Simulation summary

At the r²SCAN+rVV10 level, C2H8Li2N10O3 (P-1) shows an electron affinity of the monolayer of 0.65 eV, a layer thickness d (between outermost atomic centres) of 6.89 angstrom, a bulk interlayer spacing of 5.94 angstrom and a shortest interatomic distance between layers of 1.80 angstrom.